Computed values

CaLaPdZn<sub>2</sub> (C2, No. 5) | HSE06 | volume of the unit cell 231.1 Å³ | number of atoms in the cell 10
TaCu<sub>5</sub>Au<sub>4</sub> (C2/m, No. 12) | r2SCAN | volume of the unit cell 291.0 Å³ | number of formula units Z 2
C<sub>12</sub>H<sub>10</sub>Cl<sub>2</sub>HgN<sub>2</sub>O<sub>4</sub> (P-1, No. 2) | HSE06+D3(BJ) | volume of the unit cell 347.7 Å³ | number of formula units Z 1
RuB2 (Pmmn) | SevenNet-0 (machine-learned potential) | volume of the unit cell (Z = 2) 54.24 Å³ | volume per atom 9.039 Å³
Dy2Cr2C3 (C2/m) | r2SCAN | volume of the unit cell (14 atoms) 187.5 Å³
FeCo<sub>2</sub>Pt (P4/mmm, No. 123) | r2SCAN | volume of the unit cell (4 atoms) 49.72 Å³ | volume per atom 12.43 Å³
PdSn (Pnma, No. 62) | r2SCAN | volume of the unit cell (8 atoms) 155.8 Å³
LaNiBN (P4/nmm, No. 129) | PET-MAD-S 1.6 (machine-learned potential) | volume of the unit cell (Z = 2) 103.1 Å³
Zr3Tl2C2 (R-3m) | r2SCAN | volume of the unit cell (hexagonal axes, 21 atoms) 376.3 Å³
CuTlO2 (R-3m) | MACE-MPA-0 (machine-learned potential) | volume of the unit cell (hexagonal axes, Z = 3) 192.1 Å³
Lu6Ga2N (Fm-3m) | r2SCAN | volume of the unit cell (Z = 4) 778.7 Å³
Ca<sub>2</sub>LaTaO<sub>6</sub> (C2/m, No. 12) | HSE06 | volume of the unit cell (Z = 2) 285.3 Å³
ScAlSb<sub>2</sub> (P4/mmm, No. 123) | LDA | volume of the unit cell (Z = 1) 94.02 Å³ | volume per atom 23.51 Å³
Y<sub>2</sub>Cu<sub>3</sub>Zn (R-3m, No. 166) | HSE06 | volume of the unit cell (hexagonal axes, 18 atoms) 324.6 Å³
HfF<sub>4</sub> (I4/mmm, No. 139) | r²SCAN+rVV10 | volume of the unit cell 128.7 Å³ | number of atoms in the cell 10 | volume per atom 12.87 Å³
ordered Rb<sub>0.5</sub>Na<sub>0.5</sub>HO (Pm, No. 6) | PBEsol | volume of the unit cell 94.11 Å³ | number of atoms in the cell 6